Hf3Zr9O4 (R32) | r2SCAN+rVV10 | plasma frequency along the direction where it is highest: 2.17 eV | ωp,max/ωp,mid: 1.6